Computed values

AlRhFeHf (F-43m, #216) was studied in MACE-MPA-0 (machine-learned potential), where its cell volume equals 232.8 Å³ and its number of atoms in the cell equals 16.

Be2FeH6 (Fm-3m, #225) was studied in DFT (r2SCAN), where its cell volume V (36 atoms) equals 186.8 Å³ and its volume per atom equals 5.190 Å³.

Within DFT (r2SCAN), Al3In2AsSb4 (R3m, #160) is found to have a unit cell volume (hexagonal axes) of 909.3 Å³ and a number of formula units Z of 3.

Within DFT (PBEsol), Ga2InScS6 (R3, #146) is found to have a volume of the unit cell (hexagonal axes) of 588.8 Å³ and a number of atoms in the cell of 30.

Co3PtGeSi3 (R3) was studied in DFT (PBE), where its cell volume (hexagonal axes) equals 292.8 Å³ and its number of atoms in the cell equals 24.

Within DFT (r2SCAN), Zn2Cd3Te5 (Cm, #8) is found to have a unit cell volume of 648.2 Å³, a number of atoms in the cell of 20 and a volume per atom of 32.41 Å³.

Within DFT (LDA), Ni2CoPtSi2 (P4mm, #99) is found to have a cell volume V of 69.38 Å³, a number of atoms in the cell of 6 and a volume per atom of 11.56 Å³.

wurtzite InP (P63mc, #186) was studied in MACE-MPA-0 (machine-learned potential), where its volume of the conventional unit cell equals 106.7 Å³, its number of atoms in the cell equals 4 and its volume per atom equals 26.68 Å³.

ErHo2Na3S6 (C2/m, #12) was studied in DFT (r2SCAN), where its unit cell volume (24 atoms) equals 534.2 Å³.

PbCdOCl2 (P21/c) was studied in DFT (r2SCAN), where its cell volume V (Z = 4) equals 459.3 Å³ and its volume per atom equals 22.97 Å³.

CaGa2SiO6 (P21/c) was studied in DFT (r2SCAN), where its volume of the unit cell (Z = 4) equals 447.2 Å³.

PbBeZn2Se4 (P3m1) was studied in hybrid DFT (HSE06), where its unit cell volume (Z = 1) equals 196.7 Å³.

Within DFT (r2SCAN), Al3GaAsSb3 (P3m1, #156) is found to have a cell volume V (8 atoms) of 222.6 Å³.

Within r2SCAN+rVV10, TlLiC4 (Immm, #71) is found to have a unit-cell volume (24 atoms) of 343.2 Å³.

Within DFT (r2SCAN), Al2PAs (P3m1) is found to have a cell volume V (12 atoms) of 260.2 Å³.

Within DFT (r2SCAN), Sn4Au2Pd2Sr3 (Immm, #71) is found to have a unit cell volume (22 atoms) of 586.1 Å³.